First-principles data

Task: estimate the r2SCAN result for ZnMgSi<sub>2</sub>O<sub>6</sub> (C2/c).
Answer: zinc 3d occupation number per atom 9.9, mean energy of the filled zinc 3d states measured from the valence band edge -3.97 eV, silicon 3p occupation number per atom 0.9, mean energy of the filled silicon 3p states measured from the valence band edge -4.36 eV, oxygen 2p occupation number per atom 5.3 and mean energy of the filled oxygen 2p states measured from the valence band edge -2.59 eV